formula, space group, theory, result
Sr2MnOF5, C2/m, r²SCAN+U, cell volume V 512.6 Å³; number of formula units Z 4
ordered GeS0.5Se0.5, P4/mmm, AM05, cell volume V (4 atoms) 81.43 Å³
YHfNi, P4/nmm, r2SCAN, cell volume V (6 atoms) 129.0 Å³; volume per atom 21.49 Å³
Hf2NbGe, P4/mmm, LDA, cell volume V 71.54 Å³; number of formula units Z 1
BaSrAg6In, P3m1, PBEsol, cell volume V (9 atoms) 207.5 Å³
NaNbO2, R-3m, PW91, cell volume V (hexagonal axes) 135.5 Å³; number of formula units Z 3
Cu2In2O5, P2/c, r²SCAN+U, cell volume V 428.8 Å³; number of atoms in the cell 36; volume per atom 11.91 Å³
Y2B2Cl, P-6m2, r2SCAN, cell volume V 78.55 Å³; number of atoms in the cell 5
Ti2C, R-3m, r2SCAN, cell volume V (hexagonal axes) 118.7 Å³; number of atoms in the cell 9; volume per atom 13.19 Å³
WGeSi, Cmcm, PBE, cell volume V 174.6 Å³; number of formula units Z 4; volume per atom 14.55 Å³
V2Co, I4/mcm, PBEsol, cell volume V 146.4 Å³; number of atoms in the cell 12
MnVReO7, R3, r²SCAN+U, cell volume V (hexagonal axes) 567.3 Å³; number of atoms in the cell 30; volume per atom 18.91 Å³
WTlF6, R-3, PBEsol, "cell volume V (hexagonal axes, 24 atoms) 587.0 Å³; volume per atom 24.46 Å³"
InGaTe2, R3m, HSE06+D3, cell volume V (hexagonal axes) 746.2 Å³; number of formula units Z 6; volume per atom 31.09 Å³
Tl2SeS2, Cmc2_1, r²SCAN+rVV10, cell volume V 537.4 Å³; number of formula units Z 4; volume per atom 26.87 Å³
MgYAuAg, F-43m, LDA, cell volume V 311.0 Å³; number of atoms in the cell 16
CuAsN2, I-42d, PBEsol, cell volume V (Z = 4) 177.8 Å³; volume per atom 11.11 Å³
Mg3ZnS2Se2, C2, PET-OMAD-S (machine-learned potential), cell volume V 373.8 Å³; number of formula units Z 2
Ni2SnSb, P-6m2, r²SCAN+rVV10, cell volume V 67.18 Å³; number of formula units Z 1
Mn3NiF8, P2/m, PBEsol, cell volume V 147.4 Å³; number of atoms in the cell 12
Ga4Sb3P, P-43m, WC, cell volume V 214.7 Å³; number of formula units Z 1
FeSnSe2, P-3m1, PBE, cell volume V 221.8 Å³; number of formula units Z 2; volume per atom 27.72 Å³
RbK4AuSb2, R-3m, r2SCAN, cell volume V (hexagonal axes) 897.6 Å³; number of atoms in the cell 24; volume per atom 37.40 Å³
Mg6SiSn, Amm2, r2SCAN, cell volume V 339.6 Å³; number of formula units Z 2